According to r²SCAN, CrB-type YGe has a K0 of 85 GPa.

At the r2SCAN+rVV10 level, CsRbPuBr6 (#163) shows a calculated Eg^dir of 1.03 eV.

At the HSE06 level, KInSbH (R3m) shows a calculated electronic band gap of 1.53 eV.

At the PBEsol level, Ti2W2AlC3 (P-6m2) shows a formation enthalpy of -0.42 eV atom⁻¹.

At the LDA level, RbCl2F (P4/mmm) shows a static dielectric constant κ of 25.2.

At the TM level, Mo2PtPd6 (#12) shows an electronic density of states near the Fermi level (within about 0.2 eV) of 0.950 states/eV per atom.

According to MACE-MPA-0 (machine-learned potential), a Mn-for-Ir substitution (site 1 of 3) in MgSc6Ir5 (#12) (substitution level 1/10) has an energy of substitution of 2.05 eV.

According to r2SCAN with HSE06 band edges, a S vacancy defect in Cu2AlBS4 (#82) has a number of unpaired spins in charge state +2 of 0.00, a number of unpaired spins in charge state 0 of 0.00, a number of unpaired spins in charge state -1 of 1 and a number of unpaired spins in charge state -2 of 0.00.

According to r²SCAN, AgAuTeS3 (#11) has an interband absorption edge of 0.93 eV, a solar absorptance αs (opaque) of 64 %, a light transmittance τv of a 10 nm layer of 42 %, a width of the hyperbolic region of 0.00 eV and an average imaginary part of the interband relative permittivity (800–2500 nm) of 3.4.

At the r2SCAN+rVV10 level, SiO2(101) (I-42d) on a TlInTe2(100) (I4/mcm) substrate shows a smallest cross-interface atomic separation of 2.34 Å.

According to PBEsol, Hf4RhPd(1 0 0) surface (#65) (d_slab = 4.6 Å) has a γ_surf of 1.99 J/m^2.

According to r²SCAN, Ag4Ga (#87) has an elastic modulus c11 of 117 GPa, an elastic modulus c12 of 82.5 GPa, an elastic modulus c13 of 94.9 GPa, an elastic modulus c33 of 108 GPa, an elastic modulus c44 of 39.4 GPa and an elastic modulus c66 of 26.5 GPa.

According to r²SCAN, Pt2VGa (P4/mmm) has an antiferromagnetic ordering temperature of 780 K, a MFA critical temperature Tc of 1190 K, a Curie–Weiss temperature of -1150 K, a magnon bandwidth of 345 meV and a largest spin-wave velocity of 110 km/s.

According to r²SCAN, Ba3P6O6N8 (#147) has a frequency of the strongest IR mode of 842 cm-1, a band strength A of the most intense IR absorption of 6361 km/mol, a total intensity of the IR-active modes of 24437 km/mol and a maximum polar-mode LO frequency ωLO of 1262 cm-1.

According to r²SCAN, Cu2ZnGeSeS3(0 1 0) surface (#8) has a γ_surf of 0.55 J/m^2.

At the HSE06 level, Mg4VO5 (R-3m) shows an average volume per atom of 9.4 Å³ per atom.

According to r²SCAN, La3Au4Sn2 (#12) has a bare intraband plasma frequency ħω_p of 2.78 eV, a minimum principal-axis bare plasma energy ħω_p,min of 2.20 eV, a first (lowest) plasmon energy of 12.07 eV, a plasmonic figure of merit −ε′/ε″ at 633 nm of 0.09, a solar absorptance αs (opaque) of 46 % and a light transmittance τv of a 10 nm layer of 30 %.

According to HSEsol, ordered Sn0.5Ge0.5 (#12) (under an applied pressure of 8 GPa) has an average volume per atom of 25.1 Å³ per atom.

According to Boltzmann equation in PET-MAD, on a structure that the potential relaxed and DFT didn't, FePtSb2Te2 (P21) (temperature: 300) has a direction-averaged lattice thermal conductivity at room temperature from the phonon BTE with a machine-learning interatomic potential of 10.40 W/(m K), a BTE-calculated κ_latt in the direction of easiest heat flow at room temperature (ML interatomic potential) of 10.61 W/(m K), a smallest eigenvalue of κ_lat (ML potential, phonon BTE, T = 300 K) of 10.10 W/(m K), a ratio of κL along the most conductive direction to that along the least conductive at room temperature (Boltzmann transport, ML interatomic potential) of 1.05, an isotropic average of κl at room temperature in the absence of isotopic disorder (MLFF-based Boltzmann transport calculation) of 10.59 W/(m K) and an avg. phonon linewidth/frequency (300 K, BTE, ML potential) of 0.50 %.

According to r²SCAN, Gd3Y13O24(1 1 0) surface (#5) (O termination above GdO, from the bulk band edges) has an E_vac − E_VBM of 5.13 eV.

At the HSE03 level, IrRu (#141) shows a calculated electronic band gap of 0.00 eV.

According to r²SCAN, YBe2B4O8(BO3) (#33) has an elastic modulus c44 of 62.5 GPa, an elastic modulus c55 of 52.9 GPa and an elastic modulus c66 of 59.7 GPa.

At the HSE06 level, Ba2CeBe2P4 (C2/m) shows a calculated Eg^dir of 1.34 eV and a calculated band-gap energy (incl. SOC) of 0.96 eV.

According to r²SCAN, YAu2 (#139) has an average volume per atom of 20.9 Å³ per atom.

At the r²SCAN level, Co2Pt9 (#12) shows a theoretical density of 19.20 g cm⁻³, an energy relative to competing phases of 13 meV atom⁻¹, an atomization energy per atom of 5.60 eV atom⁻¹ and an electronic density of states at the Fermi level N(EF) of 0.96 per eV per atom.

At the r2SCAN+rVV10 level, Cr(110) on ZrSi(210) shows a reversible work per unit area to separate the interface into two free surfaces of 3.37 J/m^2, an adhesion energy Wad (capped at twice the metal's surface energy) of 3.37 J/m^2, a contact angle (CA) of 86 degrees and an interlayer distance at the interface of 2.01 Å.

According to r²SCAN, LaIr4Zn8 (#139) has a principal EFG component Vzz at the La site of 10.0 ×10²¹ V/m², a La quadrupolar asymmetry parameter ηQ of 0.00, a magnitude of CQ(La) of 50.0 MHz and a position of the highest-frequency peak in the lanthanum NQR spectrum of 10.7 MHz.

At the r²SCAN level, CrAu6Al2 (#69) shows a magnitude of CQ(Al) of 1.87 MHz and a position of the highest-frequency peak in the aluminum NQR spectrum of 0.504 MHz.

At the r2SCAN+rVV10 level, GeTeSe (#1) (remark: without LO-TO splitting) shows a highest Γ-point phonon frequency of 293 cm-1.

At the r²SCAN level, Ca2Ru4B2SnSi3 (I4mm) shows an average volume per atom of 15.8 Å³ per atom.

According to LDA, Co2ZnGe (#65) has an average volume per atom of 11.2 Å³ per atom.

According to r2SCAN with HSE06 band edges, a Li-for-Sr substitution in double perovskite Sr2DyNbO6 (remark: 4f levels left out) has a charge-state transition level (0/1-) referenced to the VBM of 1.03 eV and a charge-state transition level (0/1-) under the CBM of 3.84 eV.